Computed values

Compound; Space group; Method; Result
magnesium telluride MgTe; Fm-3m; r2SCAN; "cell volume 210.0 Å³; number of atoms in the cell 8"
thallium indium fluoride TlIn2F7; Cmmm; r2SCAN+rVV10; cell volume (Z = 2) 301.6 Å³
WSTe; R3m; PBE+D3(BJ); "cell volume (hexagonal axes) 185.1 Å³; number of atoms in the cell 9; volume per atom 20.56 Å³"
cadmium mercury telluride CdHgTe2; P3m1; rev-vdW-DF2; "cell volume 147.0 Å³; number of formula units Z 1; volume per atom 36.75 Å³"